DFT results

At the r²SCAN+U level, the manganese tantalum oxide MnTaO₄ (#12) (evaluated at temperature T = 300 K) shows a lattice thermal conductivity (κ_l) along [100] of 4.8 W/(m·K), a b-direction phonon thermal conductivity k_ph of 9.9 W/(m·K) and a lattice part of the thermal conductivity along c of 7.4 W/(m·K).
At the HSE06 level, C₁₁H₁₂F₃NO₂ (#4) shows a theoretical bandgap energy of 5.19 eV.
According to HSE06, the barium copper indium nitride Ba₈Cu₃In₄N₅ (#71) has a theoretical bandgap energy of 0.00 eV.
At the r²SCAN+rVV10 level, AmTe2O5Br (I4/mmm) shows a magnetic moment per atom of 0.00 Bohr magnetons per atom.